First-principles data

YScIn2N4 (P4mm) by PBEsol -> lowest optical-branch frequency at the BZ center (negative for an imaginary mode) 91.35 cm⁻¹
NaMnO4 (P3121) by PBE -> compression modulus 0 GPa
CuAu-ordered CuAlSe2 (P-4m2), temperature: 300, carriers: holes, doping: 19 by r²SCAN -> AMSET hole mobility along the second-best axis at 300 K 47 cm²/(V s), POP share of the total hole scattering rate at 300 K (pure crystal) 94 %, μh (p = 10¹⁹ cm⁻³, 300 K, AMSET) 29 cm²/(V s), hole conductivity σp from AMSET (10¹⁹ holes/cm³, 300 K) 47 S/cm, valence-band deformation potential 1.3 eV, electronic dielectric constant supplied to AMSET 6.9
MnFeO3 (C2/m) by r²SCAN+U -> largest atomic magnetic moment 3.63 Bohr magnetons, μ0M 0.00 T, energy change from FM to the most stable non-FM ordering -194 meV per magnetic atom
Th2COF2 (P2/m), start: r²SCAN by GW (G0W0@r²SCAN) -> calculated band gap Eg 2.7 eV
Pt2Al3 (P-3m1), under an applied pressure of 10 GPa by MACE-MPA-0 (machine-learned potential) -> atomic volume 15 Å³ per atom
WTaCSi (P3m1) by PBEsol -> compression modulus 264 GPa
rock-salt SrS, uniaxial strain ε = +0.5% along [001] by LAK (remark: doubtful) -> electron effective mass 0.44 mₑ
4Hb-TaS2 (P6_3/mmc) by r²SCAN+rVV10 -> degree of current spin polarization (negative when minority-spin dominated) 0.0 %, root mean square Fermi velocity 4.22 10⁵ m/s, minimum plasma frequency over all directions 0.98 eV, resistivity × mean free path (ρλ) 17.1 10⁻¹⁶ Ω m², ρλ figure of merit along the optimum axis 11.7 10⁻¹⁶ Ω m², ρ × λ (worst-case axis) 218.9 10⁻¹⁶ Ω m²
Ba5Ca3Nb9O27 (Cmm2) by r²SCAN -> total magnetic moment per atom 0.0 μB/atom
Ag2WO4 (Cc) by r²SCAN -> density 8.06 g cm⁻³, cohesion energy 4.95 eV/atom; vs expt.: Ag2WO4 (high-temperature, Pnn2): density = 7.88 g/cm³
ordered Cs0.5Li1.5Pt3 (P-31m) by r²SCAN -> atomic volume 20 Å³ per atom
KTlTe3 (Cc) by r²SCAN+rVV10 -> formation energy per atom -0.5 eV/atom
LiRuAs (P4/nmm) by r²SCAN -> density 6.17 g cm⁻³, cohesion energy 4.17 eV/atom, density of states at the Fermi level 0.312 per eV per atom
K4Na2TeO6 (P2_1/c) by DD-r²SCANH with spin-orbit coupling -> calculated band gap Eg 6.1 eV
ZnO2 (Pa-3) by r²SCAN+rVV10 -> formation energy per atom -0.9 eV/atom; vs expt.: formation enthalpy = -300 kJ/mol